We ran GGA-PBEsol on calcite-type iron borate (remark: not the ground state) and found that its unit cell volume (hexagonal axes, Z = 6) is 267.4 Å³. When trigonal In2NAs (space group P3m1, No. 156) is calculated with DFT-LDA, the unit cell volume (4 atoms) is 83.45 Å³. We ran GFN1-xTB (tight binding) on CSi9 (space group R3m) and found that its unit cell volume (hexagonal axes) is 594.0 Å³ and its number of atoms in the cell is 30. We ran PET-MAD-S 1.6 (machine-learned potential) on monoclinic SnLiH (space group P21/m, No. 11) and found that its unit cell volume (6 atoms) is 104.5 Å³. When monoclinic CaAsH (space group P21/m, No. 11) is calculated with PET-OMat-S (machine-learned potential), the unit cell volume (Z = 2) is 115.4 Å³. When Hf2N (space group P42/mnm) is calculated with GGA-PBEsol, the unit cell volume is 90.06 Å³, the number of formula units Z is 2 and the volume per atom is 15.01 Å³. When cubic Ca2C (space group Fm-3m, No. 225) is calculated with HSE, the unit cell volume is 246.6 Å³ and the number of atoms in the cell is 12. We ran r²SCAN on cubic CuRuHf2 (space group Fm-3m, No. 225) and found that its unit cell volume is 270.2 Å³ and its number of formula units Z is 4. When trigonal HfNbC (space group P3m1, No. 156) is calculated with PET-MAD-S 1.6 (machine-learned potential), the unit cell volume (Z = 1) is 44.95 Å³. When NiRu4Al5 (space group P3m1) is calculated with GGA-PBEsol, the unit cell volume (10 atoms) is 137.3 Å³. When monoclinic Na2N8H27P3 (space group P21/m, No. 11) is calculated with r2SCAN+rVV10, the unit cell volume (Z = 2) is 753.6 Å³. When orthorhombic GaCsBrF2 (space group Imm2, No. 44) is calculated with PET-MAD-S 1.6 (machine-learned potential), the unit cell volume (Z = 4) is 565.6 Å³. We ran GGA-PBEsol on orthorhombic Ni2CoSi6 (space group Immm, No. 71) and found that its unit cell volume (18 atoms) is 228.9 Å³. When monoclinic TmTb2K3Se6 (space group C2/m, No. 12) is calculated with r2SCAN+rVV10, the unit cell volume is 679.4 Å³, the number of atoms in the cell is 24 and the volume per atom is 28.31 Å³. We ran MEAM (force field) on MnFe2Ni9 (space group P-3m1) and found that its unit cell volume is 135.1 Å³ and its number of formula units Z is 1. We ran HSE on wurtzite cadmium oxide and found that its unit cell volume is 65.24 Å³ and its number of formula units Z is 2.